Formula  Space group  Theory  Cell volume (12 atoms) [Å³]  Volume per atom [Å³]
Nb6CN5  P-6m2, no. 187  r2SCAN+SOC  131.5  10.96